Computed values

Compound & Space group & Case & Functional & Hole mass (harmonic mean over directions) [m_e] \\
\hline
BaSrCa$_2$Se$_8$ & P422, tetragonal & lattice fixed to that of BaSrCa$_2$Te$_8$ & PBEsol+D3 & 0.535 \\